Li$_{6}$Bi$_{8}$O$_{22}$(O$_{2}$) [P$\bar{1}$] by r²SCAN+rVV10 -> volume of the conventional unit cell (Z = 1) 491.0 Å³
La3Mn2Al3O12 [R3] by r2SCAN -> unit cell volume (hexagonal axes) 641.4 Å³, number of atoms in the cell 60
ordered W$_{0.5}$Mo$_{0.5}$Te$_{2}$ [P$\bar{6}$m2] by LDA -> unit cell volume 145.0 Å³, number of atoms in the cell 6
sodium tin trichloride (NaSnCl$_{3}$) [R3c] by r²SCAN+rVV10 -> conventional cell volume (hexagonal axes) 849.9 Å³, number of formula units Z 6
A15 Nb$_{3}$Si by PW91 -> volume of the conventional unit cell (Z = 2) 134.4 Å³
AgAuTe$_{2}$ [C2/m] by vdW-DF3-opt1 -> unit cell volume (Z = 2) 206.3 Å³
GaAl$_{2}$As$_{3}$ [I$\bar{4}$m2] by PBEsol+D3(BJ) -> unit-cell volume (Z = 2) 268.5 Å³, volume per atom 22.37 Å³
Sc$_{3}$CPb [Pm$\bar{3}$m] by LDA -> unit cell volume 88.70 Å³, number of atoms in the cell 5
ScTaPd6 [P4/mmm] by r2SCAN -> cell volume V (Z = 1) 123.8 Å³
Au$_{2}$HgSnSeTe$_{3}$ [Cm] by r2SCAN -> unit cell volume (Z = 2) 505.1 Å³, volume per atom 31.57 Å³
ordered YSn$_{1.5}$Si$_{0.5}$ [C222$_{1}$] by HISS -> unit-cell volume (24 atoms) 622.2 Å³
IrCo$_{2}$ [Immm] by PBEsol (remark: doubtful) -> conventional cell volume 68.11 Å³, number of atoms in the cell 6, volume per atom 11.35 Å³
SnSi$_{3}$Ge$_{6}$ [Cm] by r²SCAN+rVV10 -> volume of the unit cell 456.1 Å³, number of formula units Z 2, volume per atom 22.81 Å³
Cd5S2Te3 [Imm2] by PET-OMat-S+D3(BJ) (machine-learned potential) -> unit-cell volume 609.6 Å³, number of formula units Z 2
TiVMoCu [F-43m] by optB88-vdW -> unit cell volume (Z = 4) 229.2 Å³, volume per atom 14.32 Å³
vanadium(III) oxyfluoride (VOF) [P2$_{1}$2$_{1}$2$_{1}$] by r²SCAN+U -> conventional cell volume (12 atoms) 120.4 Å³, volume per atom 10.03 Å³
Hf3In2Al [P4/mmm] by PBEsol -> cell volume (Z = 1) 119.7 Å³
Ta5Sn [Cmmm] by rVV10 -> volume of the conventional unit cell (Z = 2) 229.5 Å³
CsCaZrF$_{7}$ [Cmcm] by r2SCAN -> cell volume V (40 atoms) 677.6 Å³
Ba$_{2}$CoSbO$_{6}$ [Fm$\bar{3}$m] by PBEsol (remark: not the ground state) -> unit cell volume (40 atoms) 522.4 Å³
Ta$_{4}$W$_{2}$Mo$_{3}$ [I4/mmm] by r2SCAN -> unit cell volume 298.4 Å³, number of formula units Z 2, volume per atom 16.58 Å³
strontium fluoride (SrF$_{2}$) [Pnma] by SevenNet-0 (machine-learned potential) -> cell volume V 184.6 Å³, number of atoms in the cell 12
BaIrGeBi [P4/nmm] by r²SCAN+rVV10 -> conventional cell volume (8 atoms) 219.0 Å³, volume per atom 27.38 Å³
RuPdSi$_{4}$ [R$\bar{3}$m] by PBE -> volume of the conventional unit cell (hexagonal axes) 283.7 Å³, number of formula units Z 3